Computed values

Calculations on Fe6Al2GaB6 [C2/m] with DFT-PBEsol yield a volume of the conventional unit cell of 267.7 Å³ and a number of formula units Z of 2. With EAM (force field), we obtain for W2Mo [Cmme] a unit cell volume (Z = 4) of 189.6 Å³ and a volume per atom of 15.80 Å³. Calculations on RbCr3P5O19 [Cm] with PBE+U yield a unit cell volume of 805.8 Å³ and a number of formula units Z of 2. With DFT-PBE, we obtain for η-Ni2Nb4C a unit cell volume (Z = 16) of 1615 Å³. Calculations on Ga7InTe3Se5 [P3m1] with PET-MAD-S 1.6+D3(BJ) (machine-learned potential) yield a unit cell volume of 435.0 Å³ and a number of formula units Z of 1. With DFT (r2SCAN), we obtain for Ru2CaB2O [I4/mmm] a unit cell volume (12 atoms) of 145.8 Å³. With EAM (force field), we obtain for MoTaW14 [I-42m] a volume of the conventional unit cell of 534.7 Å³ and a number of formula units Z of 2. Calculations on B2 IrAl [Pm-3m] with LAK yield a conventional cell volume (Z = 1) of 27.06 Å³.